{"compound": "ScSbO₃", "space_group": "R3m, no. 160", "method": "r²SCAN", "maximum Pockels coefficient r_max [pm/V]": 6.11, "largest EO figure of merit n³r [pm/V]": 49.5, "highest n³r normalized by the relative permittivity in the field direction [pm/V]": 5.73}
{"compound": "La₂Co₂Sn₂C", "space_group": "C2/m, no. 12", "method": "r²SCAN", "lightness in the CIE L*a*b* color space": 73, "a* coordinate in CIELAB color space": 0.00, "b* coordinate in CIELAB colour space": 2, "chroma C*": 2}
{"compound": "CsTlO", "space_group": "C2/m, no. 12", "method": "HSE06", "calculated bandgap [eV]": 2.20}
{"compound": "scandium aluminate perovskite(100) slab", "system": "7.8 Å slab", "method": "LDA", "CBM depth below vacuum [eV]": 3.59}
{"compound": "Li4Sr3Si2N6", "space_group": "C2/m", "method": "r²SCAN", "square root of the a-axis mean-square displacement of Li at 298 K [Å]": 0.105, "Li rms displacement from equilibrium along b, ⟨u_b²⟩^(1/2), at 298 K [Å]": 0.115, "r.m.s. amplitude of thermal vibration of Li along the c-axis at T = 298 K [Å]": 0.103, "square root of the a-axis mean-square displacement of Sr at 298 K [Å]": 0.097, "Sr rms displacement from equilibrium along b, ⟨u_b²⟩^(1/2), at 298 K [Å]": 0.096, "r.m.s. amplitude of thermal vibration of Sr along the c-axis at T = 298 K [Å]": 0.098}
{"compound": "ordered Mg₀.₄Zn₀.₆S", "space_group": "I4/mmm, no. 139", "method": "r²SCAN", "mean atomic volume [A^3/atom]": 16.8}
{"compound": "BaMnSi₂S₆", "space_group": "C2/c, no. 15", "method": "r²SCAN", "ΔHf [eV atom⁻¹]": -1.18}
{"compound": "Sm₂Ru₅Ga₉", "space_group": "I4/mmm, no. 139", "method": "r²SCAN", "remark": "4f moments left out", "net magnetic moment μ [μB/atom]": 0.00}
{"compound": "CsICl₆", "space_group": "R3̄, no. 148", "system": "(0001)-plane biaxial strain: -3%", "method": "HSE06", "mean atomic volume [A^3/atom]": 32.4}
{"compound": "NbC on diamond(110)", "method": "r²SCAN", "interface energy [J m-2]": 4.48}
{"compound": "Sr₆ScAl(BO₃)₆", "space_group": "R3̄, no. 148", "system": "at a temperature of 600 K", "method": "r²SCAN", "cubic force at classical thermal amplitudes (% of harmonic)": 18, "four-phonon percentage of the total scattering rate of heat-carrying phonons": 11, "percentage of lattice thermal conductivity from wave-like tunnelling": 33}
{"compound": "ScInO3", "space_group": "R-3", "system": "F on O's site, in the growth that favours it most", "method": "r2SCAN with HSE06 band edges", "formation energy with the Fermi level at midgap [eV]": -0.33}